Calculated properties

Sr2ScGaSe5 in Cmc21 by r2SCAN+rVV10 => constant-volume specific heat (Cv, 298 K) 0.313 J g⁻¹ K⁻¹
tetragonal La2BaSe4 in I-42d by r2SCAN+rVV10 => constant-volume specific heat (Cv, 298 K) 0.232 J g⁻¹ K⁻¹
orthorhombic barium nickel fluoride (BaNiF4) in Cmc21 by r2SCAN+U => constant-volume specific heat (Cv, 298 K) 0.486 J g⁻¹ K⁻¹
NZP-type TlZr2P3O12 by DFT-r2SCAN => constant-volume specific heat (Cv, 298 K) 0.449 J g⁻¹ K⁻¹
orthorhombic Bi2MgCaSr in Cmc21 by r2SCAN+rVV10 => constant-volume specific heat (Cv, 298 K) 0.211 J g⁻¹ K⁻¹
monoclinic AlNdBa2O5 in P21 by DFT-r2SCAN => constant-volume specific heat (Cv, 298 K) 0.350 J g⁻¹ K⁻¹
tetragonal lithium hexafluorogermanate (Li2GeF6) in P42/mnm by DFT-r2SCAN => constant-volume specific heat (Cv, 298 K) 0.884 J g⁻¹ K⁻¹
tetragonal TiCu2Ag2S4 in I-42m by DFT-r2SCAN => constant-volume specific heat (Cv, 298 K) 0.394 J g⁻¹ K⁻¹
alpha-cristobalite BeF2 in P41212 by DFT-r2SCAN => constant-volume specific heat (Cv, 298 K) 1.05 J g⁻¹ K⁻¹
monoclinic lithium tetrahydroberyllate (Li2BeH4) in P21/c by DFT-r2SCAN => constant-volume specific heat (Cv, 298 K) 3.16 J g⁻¹ K⁻¹
tetragonal Sn2CdMgP4 in I-4 by r2SCAN+rVV10 => constant-volume specific heat (Cv, 298 K) 0.358 J g⁻¹ K⁻¹
tetragonal sodium hexafluorostannate (Na2SnF6) in P42/mnm by DFT-r2SCAN => constant-volume specific heat (Cv, 298 K) 0.686 J g⁻¹ K⁻¹
orthorhombic Ga5As3Se3 in Pmm2 by r2SCAN+rVV10 => constant-volume specific heat (Cv, 298 K) 0.316 J g⁻¹ K⁻¹
NiCo3F8 in P1 by r2SCAN+U => constant-volume specific heat (Cv, 298 K) 0.664 J g⁻¹ K⁻¹
MgSnO3 in R3c by DFT-r2SCAN => constant-volume specific heat (Cv, 298 K) 0.485 J g⁻¹ K⁻¹
cubic In4GeS4 in Pa-3 by DFT-r2SCAN => constant-volume specific heat (Cv, 298 K) 0.315 J g⁻¹ K⁻¹